1. NiAl(110) on HfO2(210) (polar orthorhombic hafnia structure): r2SCAN+rVV10 (remark: this method failed a lab check: a work of adhesion's change between two substrates) ideal work of separation (W_sep) 1.20 J m⁻², work of adhesion W_ad (at most 2γ_metal) 1.20 J m⁻², contact angle 114 °
2. FeNi6 [R-3m, #166]: EAM (force field) shear modulus (VRH average) 75.51 GPa, modulus of elasticity (Hill average) 197.1 GPa, single-crystal elastic constant C11 303.7 GPa, single-crystal elastic constant C12 116.2 GPa, single-crystal elastic constant C13 87.75 GPa, single-crystal elastic constant C33 327.4 GPa
3. Nb2VCo9 [P4/mmm, #123]: DFT-r2SCAN ω_p 3.66 eV, Fermi velocity v_F (rms) 3.23 ×10⁵ m/s, ρλ 13.8 ×10⁻¹⁶ Ω m², lowest free-carrier plasma energy 2.96 eV, Drude plasma energy (maximum over directions) 3.97 eV, resistivity × MFP along the best axis 11.2 ×10⁻¹⁶ Ω m²
4. Pb2PdBr6 [P2_1/c, #14]: r2SCAN+rVV10 average electron effective mass 2.40 m_e